Simulation summary

- Ca2La3Mg2 [Cmmm]: r²SCAN calculated band gap 0.00 eV
- FeC6Si2N6 [P-3m1]: HSE06+BSE energy of the lowest bright exciton 3.535 eV, refractive index at 589 nm with excitons 2.201
- CoNi4Ir2 [C2/m]: r²SCAN states at the Fermi level per eV per atom of its element (Co 3d) 0.68, states at the Fermi level per eV per atom of its element (Ni 3d) 0.86, states at the Fermi level per eV per atom of its element (Ir 5d) 0.78
- CaLaAsTe [R3m]: r²SCAN+rVV10 and r²SCAN (remark: signs depend on the cell's orientation) piezoelectric strain coefficient (d15) -2.8 pC/N, piezoelectric strain coefficient (d22) 1.0 pC/N, piezoelectric strain coefficient (d31) -1.1 pC/N, piezoelectric strain coefficient (d33) 2.2 pC/N
- Ba2Mg3GaGe4 [P-4m2]: r²SCAN elastic constant (C11) 78.5 GPa, elastic constant (C12) 39.4 GPa, elastic constant (C13) 28.0 GPa, elastic constant (C33) 93.3 GPa, elastic constant (C44) 29.2 GPa
- NiRhF6 [R-3]: r²SCAN (remark: without LO-TO splitting) top optical phonon 567 cm⁻¹
- Na2Li3FeO4 [Pnnm]: r²SCAN+U bulk over shear modulus 1.60, longitudinal sound speed 6.89 km/s, transverse sound speed 4.03 km/s, mean sound speed 4.46 km/s, Debye temperature 604 K, minimum lattice thermal conductivity 1.7 W/(m K)
- Am3O4Br [Cmcm]: r²SCAN energy above hull 0.0 meV/atom, cohesive energy 5.49 eV/atom, density 9.60 g/cm³, formation energy with spin-orbit coupling -3.097 eV/atom
- ZnBr2·2H2O [Immm]: r²SCAN+rVV10 hole mass (along a) 1.4 m_e, hole mass (along b) 15 m_e, hole mass (along c) 16 m_e
- ferric arsenate [P-1]: r²SCAN+U mean Bader basin volume (Fe) 8.8 Å³, mean Bader basin volume (As) 7.6 Å³, mean Bader basin volume (O) 16.0 Å³
- Mg4Li3Ge [R-3m]: SCAN (remark: doubtful: it includes the strain energy of another functional's geometry) energy of formation -0.11 eV per atom
- Bi2Mo3O10(TeO3)2 [C2/c]: r²SCAN shear modulus 34.4 GPa, Young's modulus 84.3 GPa, Poisson ratio 0.23, density 6.31 g/cm³, hydrostatic bulk modulus 50.2 GPa, universal anisotropy index 0.35
- Y2IrGa3 [Cm]: r²SCAN energy of formation -0.84 eV per atom
- Nb3B2 [P4/mbm]: r²SCAN + SOC (remark: The undoped crystal's own electrons and holes change the coefficient by 10 μV/K or more up to 10²¹ per cm³ at 300 K, up to 10²¹ at 600 K and up to 10²¹ at 900 K, and the second set's often at heavier doping and lower temperature too. Those values hang on the overlap, and on giving electrons and holes the same relaxation time. r2SCAN can close a real gap) undoped conductivity over relaxation time (a, 300 K) 350 ×10¹⁸ per Ω m s, undoped conductivity over relaxation time (a, 600 K) 350 ×10¹⁸ per Ω m s, undoped conductivity over relaxation time (a, 900 K) 350 ×10¹⁸ per Ω m s, undoped conductivity over relaxation time (c, 300 K) 570 ×10¹⁸ per Ω m s, undoped conductivity over relaxation time (c, 600 K) 560 ×10¹⁸ per Ω m s, undoped conductivity over relaxation time (c, 900 K) 560 ×10¹⁸ per Ω m s
- Cd8S6TeSe [Pm], keeping the Hg8S6TeSe lattice: Stillinger-Weber (force field) lowest optical phonon at the zone centre (negative if imaginary) 78.30 cm⁻¹
- Mg2RhAl4Ge2 [I4/mmm]: r²SCAN electrons per atom (filled shells, Rh 4d) 8.6, band centre from the Fermi level (filled shells, Rh 4d) -3.83 eV, electrons per atom (filled shells, Al 3p) 2.1, band centre from the Fermi level (filled shells, Al 3p) -4.64 eV, electrons per atom (filled shells, Ge 4s) 1.5, band centre from the Fermi level (filled shells, Ge 4s) -8.95 eV
- CaMn6Ge6 [Immm]: r²SCAN field gradient Vzz (Ca) -0.55 ×10²¹ V/m², field gradient's asymmetry (Ca) 0.10, quadrupole coupling size (Ca) 0.541 MHz, highest NQR line (Ca) 0.116 MHz
- Y4AsSe3 [Pm-3m], phosphorus-for-selenium substitution, 1 of 12 replaced: PET-MAD-S 1.6 (machine-learned potential) substitution energy -0.03 eV
- Ni3Pt [Pmmm]: PBEsol plasma energy (carriers by spin, majority) 4.6 eV, states at Fermi level (carriers by spin, majority) 0.20 per eV per atom, electron phonon coupling lambda (carriers by spin, majority) 0.084, transport electron phonon coupling (carriers by spin, majority) 0.083, plasma energy (carriers by spin, minority) 4.2 eV, states at Fermi level (carriers by spin, minority) 1.42 per eV per atom
- SrCu2Zn10 [Fmmm]: r²SCAN width of hyperbolic range 0.00 eV, mean interband ε2 from 800 to 2500 nm 55
- Rb2BaPbBr6 [P21/c]: r²SCAN+rVV10 energy above hull 48 meV/atom, cohesive energy 3.43 eV/atom, density 4.25 g/cm³, formation energy with spin-orbit coupling -1.816 eV/atom
- YNi5Zn7 [Imm2]: r²SCAN field gradient Vzz (Y) 3.54 ×10²¹ V/m², field gradient's asymmetry (Y) 0.10
- Fr2MgFe(CN)6 [Fm-3m]: r²SCAN energy above hull 0.0 meV/atom, density 4.02 g/cm³, formation energy with spin-orbit coupling -0.398 eV/atom
- La2YInN [P4/mmm]: r²SCAN+rVV10 resistivity times mean free path along worst axis 24.6 ×10⁻¹⁶ Ω m²
- CaZnP [C2/m], [010] axis strained uniaxially by +2%: r²SCAN calculated band gap 0.86 eV
- SrCo2SbF8 [P-1]: HSE06 calculated band gap 0.00 eV
- MnSn(BO3)2 [R-3]: r²SCAN+U highest mode slope 4.7 cm-1/GPa, highest mode Gruneisen parameter 0.55, least Gruneisen parameter of modes from 50 cm-1 -0.12, bulk modulus 146 GPa
- PrEuTiO4 [Cc]: r²SCAN+U density 6.93 g/cm³, energy above competing phases 18 meV/atom
- junction between In0.3125Al0.25Ga0.4375As and ZnTe on a (110) InAs0.25P0.75 substrate: HSE06 + SOC hole barrier from the first layer into the second -0.0736 eV, calculated first layer's gap 0.795 eV, calculated second layer's gap 2.01 eV
- Pmmn Ag3Sn(001) on P41212 TeO2(101): r²SCAN+rVV10 shortest distance across 2.16 Å, interface dipole 0.0426 eV
- CaRhSi [P21/c]: r²SCAN field gradient Vzz (Si) -3.71 ×10²¹ V/m², field gradient's asymmetry (Si) 0.80
- Sc4Cu3AgO8 [Imm2]: r²SCAN density 4.812 g/cm³, mean distance to the nearest neighbour 1.939 Å, lattice constant a 3.224 Å, lattice constant b 23.29 Å, lattice constant c 5.575 Å, mean distance from Cu to its 2 nearest neighbours 1.839 Å